{"formula": "DyNiBi", "sg": "No. 216", "case": "tellurium dopant on a bismuth site, under the most favorable growth conditions for the defect", "xc": "r2SCAN with HSE06 band edges", "charge-state +1 formation energy (EF at the VB maximum) [eV]": 0.40, "charge-state 0 formation energy (EF at the VB maximum) [eV]": 0.69}